V3Rh2 [I4/mmm], (105) surface by r2SCAN meta-GGA → work function 4.48 eV
rhombohedral Ac₃N₃Br [R3̄] by r2SCAN+rVV10 → mean Bader basin volume (Ac) 27.3 Å³, mean Bader basin volume (N) 19.7 Å³, mean Bader basin volume (Br) 39.3 Å³
orthorhombic NiAgSbS₃ [P2₁2₁2₁], Sr_{Ag} defect, in the growth that favours it most by r2SCAN with HSE06 band edges → formation energy with Fermi level in mid gap 1.26 eV
hexagonal Au₂PdMg₃Y₃ [P6̄2m] by r2SCAN meta-GGA → colour CIELAB (L*) 84, colour CIELAB (a*) -8, colour CIELAB (b*) 11, colour CIELAB (C*) 14
monoclinic Pd₂Fe₂Zr₃As₄ [Pm] by r2SCAN meta-GGA → electrons per atom (filled shells, As 4s) 1.6, band centre from the Fermi level (filled shells, As 4s) -12.00 eV, electrons per atom (filled shells, As 4p) 3.8, band centre from the Fermi level (filled shells, As 4p) -4.06 eV
KSrNbSe4 [P21/m] by r2SCAN+rVV10 → electron density of states mass 1.5 m_e, effective density of conduction states at 300 K 4.4e+19 per cm³, distance to the next conduction band 0.29 eV, hole mass 1.0 m_e, hole density of states mass 3.2 m_e, effective density of valence states at 300 K 1.4e+20 per cm³
monoclinic Cu₂Li₂TeO₆(110) surface [C2/m], O-terminated, with Cu beneath, from the bulk band edges by HSE06 hybrid DFT → surface ionization energy 7.12 eV
Pd2ScF8 [C2/m] by r2SCAN meta-GGA → plasma frequency 1.86 eV, rms Fermi velocity 4.12 ×10⁵ m/s, resistivity times mean free path 58.5 ×10⁻¹⁶ Ω m², lowest plasma frequency 0.06 eV, highest plasma frequency 3.21 eV, resistivity times mean free path along best axis 19.5 ×10⁻¹⁶ Ω m²
Ca2AuIn [P4/mmm] by LDA (VWN) → density of states within about 0.2 eV of the Fermi level 0.628 states/eV per atom
hexagonal AlNi₃Ta₂ [P6₃/mmc] by r2SCAN meta-GGA → colour CIELAB (L*) 81, colour CIELAB (a*) -1, colour CIELAB (b*) -1, colour CIELAB (C*) 1
LaCd(110) on a LiZnN(110) substrate by r2SCAN+rVV10 (remark: this method failed a lab check: work of separation) → work of separation 1.67 J/m²
monoclinic Mn₂PbBr₆ [C2/m] by r2SCAN+U+rVV10 → electron mass (along c) 0.36 m_e, electron mass (along b) 1.3 m_e, electron mass (normal to the bc plane) 30 m_e